DFT results

## Ca$_2$Pd$_7$Si$_4$ in Pmn2$_1$, #31
r2SCAN results
(ρλ)_max (worst transport axis): 37.7 ×10⁻¹⁶ Ω m²

## Nb4Fe2In5 in P2/m
r2SCAN results
(ρλ)_max (worst transport axis): 56.7 ×10⁻¹⁶ Ω m²